crystal  space group  functional  result
ZrCoAl$_{5}$  P4/mmm, tetragonal  r²SCAN  unscreened Drude plasma energy 4.82 eV; smallest eigenvalue of the unscreened plasma frequency tensor 3.60 eV; ħω of the lowest plasmon 16.69 eV; fraction of incident sunlight absorbed by an opaque specimen 47 %; light transmittance τ$_{v}$ of a 10 nm layer 28 %; width of the hyperbolic frequency range 0.00 eV
BaAu2GaSn  P4/nmm  r²SCAN  unscreened Drude plasma energy 4.51 eV; smallest eigenvalue of the unscreened plasma frequency tensor 2.44 eV; ħω of the lowest plasmon 10.85 eV; plasmonic quality factor −ε$_{1}$/ε$_{2}$ at 633 nm 0.46; fraction of incident sunlight absorbed by an opaque specimen 36 %; light transmittance τ$_{v}$ of a 10 nm layer 27 %
Sc$_{3}$PtSn$_{3}$  C2/m, monoclinic  r²SCAN  unscreened Drude plasma energy 2.33 eV; smallest eigenvalue of the unscreened plasma frequency tensor 1.82 eV; ħω of the lowest plasmon 14.32 eV; fraction of incident sunlight absorbed by an opaque specimen 48 %; light transmittance τ$_{v}$ of a 10 nm layer 26 %; width of the hyperbolic frequency range 0.00 eV
KGa  Pnma  r²SCAN  unscreened Drude plasma energy 2.33 eV; smallest eigenvalue of the unscreened plasma frequency tensor 0.70 eV; ħω of the lowest plasmon 1.52 eV; transparency window width above the plasmon energy 0.00 eV; fraction of incident sunlight absorbed by an opaque specimen 61 %; light transmittance τ$_{v}$ of a 10 nm layer 37 %
CoRuGa$_{2}$  P4/mmm, tetragonal  r²SCAN  unscreened Drude plasma energy 4.61 eV; ħω of the lowest plasmon 20.01 eV; plasmonic quality factor −ε$_{1}$/ε$_{2}$ at 633 nm 0.06; fraction of incident sunlight absorbed by an opaque specimen 44 %; light transmittance τ$_{v}$ of a 10 nm layer 27 %; average imaginary part of the interband relative permittivity (800–2500 nm) 29
Y$_{6}$RhS$_{5}$  C2/m, monoclinic  r²SCAN  unscreened Drude plasma energy 2.35 eV; smallest eigenvalue of the unscreened plasma frequency tensor 2.17 eV; ħω of the lowest plasmon 12.68 eV; plasmonic quality factor −ε$_{1}$/ε$_{2}$ at 633 nm 0.33; fraction of incident sunlight absorbed by an opaque specimen 52 %; light transmittance τ$_{v}$ of a 10 nm layer 52 %
InGa$_{5}$  Cmmm, orthorhombic  r²SCAN  unscreened Drude plasma energy 10.89 eV; smallest eigenvalue of the unscreened plasma frequency tensor 10.54 eV; ħω of the lowest plasmon 13.06 eV; plasmonic quality factor −ε$_{1}$/ε$_{2}$ at 633 nm 2.6; fraction of incident sunlight absorbed by an opaque specimen 9 %; light transmittance τ$_{v}$ of a 10 nm layer 9 %
BaYPt  P4/nmm  r²SCAN  unscreened Drude plasma energy 3.09 eV; smallest eigenvalue of the unscreened plasma frequency tensor 2.98 eV; ħω of the lowest plasmon 4.69 eV; transparency window width above the plasmon energy 0.00 eV; plasmonic quality factor −ε$_{1}$/ε$_{2}$ at 633 nm 0.18; fraction of incident sunlight absorbed by an opaque specimen 50 %
ZrRuRhZn  Pmmm  r²SCAN  unscreened Drude plasma energy 4.67 eV; smallest eigenvalue of the unscreened plasma frequency tensor 4.33 eV; ħω of the lowest plasmon 13.61 eV; fraction of incident sunlight absorbed by an opaque specimen 46 %; light transmittance τ$_{v}$ of a 10 nm layer 18 %; width of the hyperbolic frequency range 0.00 eV
Hf$_{2}$AlGe  P2$_{1}$/m, monoclinic  r²SCAN  unscreened Drude plasma energy 3.89 eV; smallest eigenvalue of the unscreened plasma frequency tensor 2.95 eV; ħω of the lowest plasmon 17.64 eV; fraction of incident sunlight absorbed by an opaque specimen 49 %; light transmittance τ$_{v}$ of a 10 nm layer 25 %; width of the hyperbolic frequency range 0.00 eV
LaMg6Ge2  P4/mmm  r²SCAN  unscreened Drude plasma energy 3.98 eV; smallest eigenvalue of the unscreened plasma frequency tensor 3.82 eV; ħω of the lowest plasmon 12.62 eV; plasmonic quality factor −ε$_{1}$/ε$_{2}$ at 633 nm 0.36; fraction of incident sunlight absorbed by an opaque specimen 32 %; light transmittance τ$_{v}$ of a 10 nm layer 17 %
Ag3ZnAl3  R3m  r²SCAN  unscreened Drude plasma energy 6.63 eV; smallest eigenvalue of the unscreened plasma frequency tensor 6.44 eV; ħω of the lowest plasmon 12.83 eV; plasmonic quality factor −ε$_{1}$/ε$_{2}$ at 633 nm 0.58; fraction of incident sunlight absorbed by an opaque specimen 28 %; light transmittance τ$_{v}$ of a 10 nm layer 13 %
ZrPd$_{6}$Al  P4/mmm, tetragonal  r²SCAN  unscreened Drude plasma energy 3.57 eV; smallest eigenvalue of the unscreened plasma frequency tensor 3.21 eV; fraction of incident sunlight absorbed by an opaque specimen 42 %; light transmittance τ$_{v}$ of a 10 nm layer 12 %; width of the hyperbolic frequency range 0.00 eV; average imaginary part of the interband relative permittivity (800–2500 nm) 24
TaRu$_{6}$Ga$_{5}$  Cmmm, orthorhombic  r²SCAN  unscreened Drude plasma energy 4.51 eV; smallest eigenvalue of the unscreened plasma frequency tensor 4.06 eV; ħω of the lowest plasmon 21.26 eV; fraction of incident sunlight absorbed by an opaque specimen 48 %; light transmittance τ$_{v}$ of a 10 nm layer 29 %; width of the hyperbolic frequency range 0.00 eV
Rh$_{4}$AuGa$_{3}$  P4/mmm, tetragonal  r²SCAN  unscreened Drude plasma energy 4.39 eV; ħω of the lowest plasmon 18.20 eV; fraction of incident sunlight absorbed by an opaque specimen 45 %; light transmittance τ$_{v}$ of a 10 nm layer 23 %; width of the hyperbolic frequency range 0.00 eV; average imaginary part of the interband relative permittivity (800–2500 nm) 27
LiThAlSi$_{2}$  I$\bar{4}$m2, tetragonal  r²SCAN  unscreened Drude plasma energy 4.83 eV; smallest eigenvalue of the unscreened plasma frequency tensor 3.73 eV; ħω of the lowest plasmon 15.19 eV; plasmonic quality factor −ε$_{1}$/ε$_{2}$ at 633 nm 0.39; fraction of incident sunlight absorbed by an opaque specimen 39 %; light transmittance τ$_{v}$ of a 10 nm layer 27 %
Ba$_{3}$Ag$_{3}$Al$_{8}$  Immm, orthorhombic  r²SCAN  unscreened Drude plasma energy 3.02 eV; smallest eigenvalue of the unscreened plasma frequency tensor 2.88 eV; ħω of the lowest plasmon 10.39 eV; fraction of incident sunlight absorbed by an opaque specimen 43 %; light transmittance τ$_{v}$ of a 10 nm layer 21 %; width of the hyperbolic frequency range 0.00 eV
SrPd$_{4}$Al$_{6}$  P$\bar{6}$m2, hexagonal  r²SCAN  unscreened Drude plasma energy 5.11 eV; smallest eigenvalue of the unscreened plasma frequency tensor 3.83 eV; ħω of the lowest plasmon 2.94 eV; transparency window width above the plasmon energy 0.00 eV; plasmonic quality factor −ε$_{1}$/ε$_{2}$ at 633 nm 0.88; fraction of incident sunlight absorbed by an opaque specimen 30 %
Ta3NbIn2C2  P3m1  r²SCAN  unscreened Drude plasma energy 4.42 eV; smallest eigenvalue of the unscreened plasma frequency tensor 3.04 eV; ħω of the lowest plasmon 18.33 eV; fraction of incident sunlight absorbed by an opaque specimen 47 %; light transmittance τ$_{v}$ of a 10 nm layer 26 %; width of the hyperbolic frequency range 0.00 eV
Ag$_{4}$ZnGa$_{5}$  C2/m, monoclinic  r²SCAN  unscreened Drude plasma energy 6.78 eV; smallest eigenvalue of the unscreened plasma frequency tensor 5.94 eV; ħω of the lowest plasmon 10.95 eV; plasmonic quality factor −ε$_{1}$/ε$_{2}$ at 633 nm 1.2; fraction of incident sunlight absorbed by an opaque specimen 21 %; light transmittance τ$_{v}$ of a 10 nm layer 19 %
KSrReH$_{9}$  Pnma, orthorhombic  r²SCAN  unscreened Drude plasma energy 1.00 eV; smallest eigenvalue of the unscreened plasma frequency tensor 0.63 eV; ħω of the lowest plasmon 0.51 eV; transparency window width above the plasmon energy 0.00 eV; fraction of incident sunlight absorbed by an opaque specimen 80 %; light transmittance τ$_{v}$ of a 10 nm layer 73 %
FrHPo  Amm2, orthorhombic  r2SCAN+rVV10  unscreened Drude plasma energy 3.67 eV; smallest eigenvalue of the unscreened plasma frequency tensor 0.42 eV; ħω of the lowest plasmon 3.13 eV; interband threshold energy E$_{ib}$ 3.50 eV; transparency window width above the plasmon energy 0.37 eV; fraction of incident sunlight absorbed by an opaque specimen 62 %
CoGaGe  F-43m  r²SCAN  unscreened Drude plasma energy 6.74 eV; ħω of the lowest plasmon 17.43 eV; plasmonic quality factor −ε$_{1}$/ε$_{2}$ at 633 nm 0.19; fraction of incident sunlight absorbed by an opaque specimen 38 %; light transmittance τ$_{v}$ of a 10 nm layer 30 %; average imaginary part of the interband relative permittivity (800–2500 nm) 18
Mg3AuN  Pm-3m  r²SCAN  unscreened Drude plasma energy 5.11 eV; ħω of the lowest plasmon 8.92 eV; plasmonic quality factor −ε$_{1}$/ε$_{2}$ at 633 nm 1.2; fraction of incident sunlight absorbed by an opaque specimen 37 %; light transmittance τ$_{v}$ of a 10 nm layer 54 %; average imaginary part of the interband relative permittivity (800–2500 nm) 24